First-principles data

| formula | symmetry | theory | result |
|---|---|---|---|
| KTaO3 | No. 221 | SCAN | unit-cell volume (Z = 1) 63.17 Å³ |
| MgCd3Se3Te | No. 25 | SOGGA | unit-cell volume 182.8 Å³; number of formula units Z 1 |